DFT results

With r²SCAN, we obtain for trigonal Nb10Ge6B in P-31m, trigonal a minimum Nb–B interatomic distance of 2.29 Å, a minimum Nb–Ge interatomic distance of 2.66 Å and a shortest Nb–Nb bond length of 2.66 Å.

Calculations on tetragonal FeMo4Nb5 in P4/mmm, tetragonal with PBEsol yield a density of states within about 0.2 eV of the Fermi energy of 0.686 states/eV per atom, a DOS spin polarization near EF of 8.56 % and a maximum local spin moment of 1.142 μ_B.

Calculations on p-type conduction in cubic perovskite lanthanum gallium oxide with HSE06 + SOC yield a maximum PF/τ at room temperature of 100 ×10¹⁰ W/(m K² s), a maximum PF/τ at 600 K of 170 ×10¹⁰ W/(m K² s) and a maximum PF/τ at 900 K of 200 ×10¹⁰ W/(m K² s).

Calculations on Mo5Si3(101) covered by CuZn(110) with r2SCAN+rVV10 yield an interfacial cleavage energy of 3.17 J m-2, a work of adhesion Wad (at most 2γ_metal) of 3.17 J m-2, a contact angle θ of 15 deg and an interfacial distance of 1.80 Å.

Calculations on a V_Rb center in monoclinic ThSrRb2S4 in P2/m, monoclinic (on the 1a site, fractional coordinates 0, 0, 0) with r2SCAN+rVV10 with HSE06 band edges (remark: further charges may be stable) yield a zero-phonon line for electron capture in charge state 0 of 2.73 eV, a lattice relaxation energy for electron capture by the 0 charge state of 0.62 eV, a mean phonon energy ħω for electron capture at q = 0 of 22 meV, a HR factor S, lower limit (e⁻ capture, charge state 0) of 28.3, a classical electron capture barrier for charge state 0 of 1.80 eV and a PL peak position for radiative electron capture by the 0 charge state of 2.11 eV.

Calculations on monoclinic Ag9Ge2O8I in C2/m, monoclinic with HSE06 yield a theoretical VBM–CBM gap of 0.6 eV.

With r²SCAN, we obtain for monoclinic Zn11RuHf in C2/m, monoclinic a spectral width of the hyperbolic regime of 0.00 eV and a mean ε2 over 800–2500 nm (interband only, no Drude term) of 51.

Calculations on a (102) slab of tetragonal AlCuSi2As4 in I-42m, tetragonal with r²SCAN yield a surface formation energy of 0.8 J m-2.

Calculations on tetragonal AlGa2Ca5 in I4/mcm, tetragonal with r²SCAN yield a bulk modulus B0 of 33 GPa.

Calculations on YPd4Si2 in Pnma with r²SCAN yield a bulk modulus B0 of 145 GPa.

With r²SCAN, we obtain for tetragonal AlInAg2Pd2Ti2 in P-4m2, tetragonal a N(EF) of 0.46 per eV per atom.

With PET-OMat-S (machine-learned potential), we obtain for rhombohedral AgSr2P in R-3m, rhombohedral a mean atomic volume of 34 Å³/atom.

With PBEsol, we obtain for hexagonal indium orthophosphate in P6_222, hexagonal a formation enthalpy of -2.0 eV/atom.

Calculations on cubic RuCa2 in Fm-3m, cubic with r²SCAN yield a lowest zone-centre optic mode frequency (negative when imaginary) of 136.8 1/cm.

Calculations on tetragonal WHfMgO6 in P4_2nm, tetragonal with r²SCAN (remark: signs depend on the cell's orientation) yield a 33 component of the linear electro-optic tensor r of -5.68 pm/V, a 13 component of the linear electro-optic tensor r of 1.33 pm/V and a 51 component of the linear electro-optic tensor r of 1.11 pm/V.

With r²SCAN, we obtain for Cu2ZnHfS4 in I-42m (+1.6% biaxial strain in the (001) plane, other dimensions held) a lowest zone-centre optic mode frequency (negative when imaginary) of 67.88 1/cm, an orientationally averaged electronic relative permittivity εr,∞ of 7.339 and a long-wavelength refractive index n∞ averaged over polarisation directions of 2.709.

With r²SCAN, we obtain for trigonal Ga6Ba5F2 in P-3c1, trigonal a number of electrons in occupied 2p states per F atom of 5.6 and a centre of gravity of the occupied F 2p states with respect to the top of the valence band of -6.76 eV.

Calculations on monoclinic C12H8N4S4Zn in C2/c, monoclinic with r2SCAN+rVV10 yield a me*[010] of 4.1 m₀ and an electron effective mass along the c axis of 5.0 m₀.

With r²SCAN, we obtain for monoclinic Zr2CrNa2S6 in C2/m, monoclinic a m(Cr) of 2.62 μ_B and a m(Zr) of -0.18 μ_B.

Calculations on monoclinic AgNa3F6 in P2_1/c, monoclinic with r²SCAN yield a formation enthalpy of -2.3 eV/atom.

Calculations on orthorhombic Cu5Mn in Cmmm, orthorhombic with MS-B86bl (remark: doubtful: it includes the strain energy of another functional's geometry) yield a formation enthalpy of 0.0 eV/atom.

Calculations on an I4_1/amd Sn(100)/P6_3/mmc Co(0001) stack with r2SCAN+rVV10 yield a work of separation (WoS) of 2.50 J m-2, a closest atomic contact across the interface of 2.53 Å and a work function of the film minus that of the substrate of -0.93 eV.

Calculations on tetragonal GaScAg2Se4 in I-4, tetragonal with r2SCAN+rVV10 yield a density of states effective mass for electrons of 1.0 m₀, an effective DOS Nc (T = 300 K) of 2.6e+19 cm^-3, a gap to the next-higher conduction band of 0.62 eV, a mh* of 3.3 m₀, a valence-band density-of-states effective mass of 6.9 m₀ and an effective density of states at the valence band edge at room temperature of 4.5e+20 cm^-3.

With LDA, we obtain for NiSn2 in Fm-3m (remark: doubtful) an average Fermi velocity of 8.927 10⁵ m/s.

With r2SCAN+D4, we obtain for orthorhombic ordered AlP0.25As0.75 in Amm2, orthorhombic a conduction-band effective mass of 0.31 m₀.

With LDA, we obtain for monoclinic Sc6As5Se in C2/m, monoclinic (remark: doubtful: it includes the strain energy of another functional's geometry) a formation enthalpy of -1.6 eV/atom.

Calculations on Au2GaAl in P21/c with r²SCAN yield an Au 5d partial density of states at the Fermi level per eV per Au atom of 0.077, a Ga 4s partial density of states at the Fermi level per eV per Ga atom of 0.090, a Ga 4p partial density of states at the Fermi level per eV per Ga atom of 0.42 and an Al 3p partial density of states at the Fermi level per eV per Al atom of 0.32.

Calculations on tetragonal AgY2Mg in P4/mmm, tetragonal with LDA yield a density of states within about 0.2 eV of the Fermi energy of 0.930 states/eV per atom and an average Fermi velocity of 2.568 10⁵ m/s.

With r²SCAN, we obtain for tetragonal Sn3Ir4La2Sb in P-4m2, tetragonal a formation enthalpy of -0.7 eV/atom.

Calculations on tetragonal TiWTa2 in P4/mmm, tetragonal with EAM (force field) yield a bulk modulus B0 of 185 GPa.

With r²SCAN, we obtain for orthorhombic GaLaBaO4 in P2_12_12_1, orthorhombic a phonon cutoff frequency of 703 1/cm, a highest longitudinal-optic mode frequency at the Brillouin zone centre of 703 1/cm, a phonon band center of 279 1/cm, a ΘD from the first moment of the phonon DOS of 536 K, a largest gap in the phonon spectrum of 92 1/cm and a ZPVE of 51.9 meV/atom.

With r²SCAN, we obtain for a (001) slab of orthorhombic Y5Si4 in Pnma, orthorhombic (4 Y termination above Si) a scalar surface stress ½ Tr f (positive if tensile) of 1.3 N/m.